compound	space group	method	result
triclinic BaBeO7P2	No. 2	r²SCAN	average volume per atom 12.4 Å^3/atom
tetragonal GeLaMg2Si	No. 107	r²SCAN	bulk modulus B_0 67 GPa